Calculated properties

Calculations on ε-cobalt monosilicide with OFR2 yield a volume of the unit cell of 84.01 Å³ and a number of formula units Z of 4.

Calculations on TiCrAlC [P-3m1] with PET-OMat-S (machine-learned potential) yield a volume of the conventional unit cell (Z = 2) of 100.3 Å³.

Calculations on Ba2CaMg9 [R-3m] with r²SCAN yield a cell volume (hexagonal axes) of 1092 Å³ and a number of atoms in the cell of 36.

Calculations on Cs2AsOF5 [I4mm] with vdW-DF-cx yield a volume of the conventional unit cell (18 atoms) of 361.3 Å³.